DFT results

Formula & Space group & Method & Average volume per atom [Å3/atom] \\
\hline
tetragonal BaLaIr3Ge5 & No. 99 & SCAN & 20 \\